Computed values

| compound | method | remark | result |
|---|---|---|---|
| hexagonal Be(0001) deposited on inverse perovskite Ti3InN(111) | r²SCAN+rVV10 | - | work of separation per unit area 3.67 J/m^2; smallest cross-interface atomic separation 2.28 Å; ΔΦ (Be relative to Ti3InN) 0.836 eV |
| P63/mmc Ti2AlC(0001) on Fd-3m C(100), fit 2 | r²SCAN+rVV10 | this method failed a lab check: work of separation | work of separation per unit area 5.92 J/m^2 |
| Fm-3m CaO(100) on P21/c La2SiO5(100) | r²SCAN+rVV10 | - | work of separation per unit area 0.81 J/m^2; smallest cross-interface atomic separation 2.40 Å; interfacial dipole -0.20 eV |
| cubic Ir(111) deposited on hexagonal Cr2AlC(0001) | r²SCAN+rVV10 | - | work of separation per unit area 6.77 J/m^2; smallest cross-interface atomic separation 2.62 Å; ΔΦ (Ir relative to Cr2AlC) 0.81 eV |
| orthorhombic SrZrO3(010) deposited on cubic GaAs(100), lattice match 2 | r²SCAN+rVV10 | - | work of separation per unit area 1.33 J/m^2; smallest cross-interface atomic separation 1.88 Å; interfacial dipole -0.832 eV |
| cubic Xe(100) deposited on orthorhombic CuSbS2(001) | r²SCAN+rVV10 | - | work of separation per unit area 0.154 J/m^2; smallest cross-interface atomic separation 3.70 Å; interfacial dipole 0.00176 eV |
| chalcopyrite AgInTe2(110) deposited on chalcopyrite AgGaTe2(110) | r²SCAN+rVV10 | - | work of separation per unit interface area 0.77 J/m^2; min. cross-interface atomic distance 2.62 Å; interfacial dipole -0.03 eV |
| cubic LaZn(110) deposited on cubic ZnS(110) | r²SCAN+rVV10 | this method failed a lab check: work of separation | work of separation per unit area 1.76 J/m^2 |
| hexagonal Tb(10-10) deposited on orthorhombic PdSi(011) | r²SCAN+rVV10 | - | work of separation per unit area 3.86 J/m^2; smallest cross-interface atomic separation 2.85 Å; ΔΦ (Tb relative to PdSi) -1.39 eV |
| cubic ScS(100) deposited on cubic Si(100) | r²SCAN+rVV10 | this method failed a lab check: work of separation | work of separation per unit area 1.27 J/m^2 |
| hexagonal Hf(0001) deposited on orthorhombic LaRh(010) | r²SCAN+rVV10 | - | work of separation per unit area 2.68 J/m^2; smallest cross-interface atomic separation 2.57 Å; ΔΦ (Hf relative to LaRh) 1.90 eV |
| Co(0001) on ZnO(10−10) (wurtzite structure) | r²SCAN+rVV10 | this method failed a lab check: a work of adhesion's change between two substrates | interface separation energy 1.79 J/m^2; effective work of adhesion min(W_sep, 2γ_metal) 1.79 J/m^2; angle of contact 107 degrees |